Computed values

Formula; Symmetry; Theory; Result
silver hexachloroplatinate; Fm-3m; r²SCAN+rVV10; "cell volume 802.8 Å³; number of formula units Z 4"
SiO2; C2/c; DFT-PBE; cell volume (Z = 8) 372.6 Å³
MgZr3O; Cmcm; DFT-r2SCAN; cell volume (20 atoms) 369.8 Å³
Cu8Zn3; C2/m; r²SCAN+rVV10; cell volume (22 atoms) 259.6 Å³
Sc5Sn2Ge2; Cmce; DFT-r2SCAN; "cell volume 792.0 Å³; number of formula units Z 4"
InGa2Al3As6; P3m1; PET-OMAD-S+D3(BJ) (machine-learned potential); "cell volume 275.7 Å³; number of atoms in the cell 12"
orthorhombic copper(II) sulfide; -; r²SCAN+rVV10; "cell volume 396.0 Å³; number of atoms in the cell 24; volume per atom 16.50 Å³"
hexagonal Laves phase ScOs2; -; DFT-PBEsol; "cell volume (Z = 4) 195.4 Å³; volume per atom 16.28 Å³"
Ag2CdZn3Ga2S8; P1; DFT-r2SCAN; "cell volume (16 atoms) 339.7 Å³; volume per atom 21.23 Å³"
BiTiOsO6; P312; DFT-r2SCAN; cell volume (9 atoms) 115.0 Å³
W3TeS5; C2/m; DFT-r2SCAN; "cell volume 1489 Å³; number of formula units Z 8"
Ac2AgPO2; P63/mmc; DFT-r2SCAN; cell volume (12 atoms) 250.0 Å³